DFT results

At the r²SCAN level, orthorhombic Eu-Au compound EuAu3 (space group Cmcm) shows a unit-cell volume of 352.0 Å³ and a number of atoms in the cell of 16. According to r²SCAN+rVV10, tetragonal manganese gold antimonide MnAuSb (space group P4/nmm) (remark: not the ground state; doubtful) has a unit cell volume of 134.6 Å³ and a number of formula units Z of 2. At the SCAN+rVV10 level, zinc-blende LiI shows a volume of the conventional unit cell of 254.2 Å³ and a number of atoms in the cell of 8. According to r²SCAN, monoclinic copper vanadium oxide CuV4O10 (space group C2/m) has a volume of the conventional unit cell (30 atoms) of 360.3 Å³ and a volume per atom of 12.01 Å³. According to r²SCAN+rVV10, monoclinic SiH2 (space group P21/m) has a unit cell volume of 400.2 Å³, a number of atoms in the cell of 30 and a volume per atom of 13.34 Å³. At the r²SCAN+rVV10 level, rhombohedral yttrium iodide YI3 (space group R-3) shows a unit cell volume (hexagonal axes) of 1012 Å³ and a number of formula units Z of 6. At the DFT-LDA level, tetragonal scandium silver arsenide ScAg5As (space group P4/mmm) shows a volume of the unit cell (Z = 1) of 127.3 Å³ and a volume per atom of 18.18 Å³. At the r²SCAN+U level, monoclinic Fe3Si2O8 (space group P21/c) shows a unit cell volume of 286.3 Å³ and a number of atoms in the cell of 26.